Computed values

With HSE06 + SOC, we obtain for Ca1 Cd1 Pb1 (space group #189) an intrinsic Seebeck coefficient at 300 K with DOS scattering of -28 μV/K, an intrinsic Seebeck coefficient at 600 K with DOS scattering of -22 μV/K and an intrinsic Seebeck coefficient at 900 K with DOS scattering of -14 μV/K.

Calculations on Cd1 K1 Na1 O2 (space group #12) with r2SCAN yield a principal EFG component Vzz at the K site of -2.37 ×10²¹ V/m², an asymmetry parameter of the electric field gradient at K of 0.70, a K NQCC (absolute value) of 3.45 MHz, a maximum potassium nuclear quadrupole resonance (NQR) frequency of 1.86 MHz, a principal EFG component Vzz at the Na site of 1.17 ×10²¹ V/m² and an asymmetry parameter of the electric field gradient at Na of 0.52.

With r2SCAN with HSE06 band edges, we obtain for Li on Sr's site in SrAl2O4 (space group P21) (site 2a at 0.2 0 0.03) (remark: further charges may be stable) an ε(0/-1) − Ev of 1.68 eV and an Ec − ε(0/-1) of 4.28 eV.

Calculations on BiSc3S6 (space group P21/m) with r2SCAN shifted to the HSE06 gap yield a real part of the refractive index at 589 nm with the electric field 40° off the a axis of 3.19, an index of refraction for b-polarized light (589 nm) of 3.27 and a refractive index at 589 nm at 21° to the c axis of 3.29.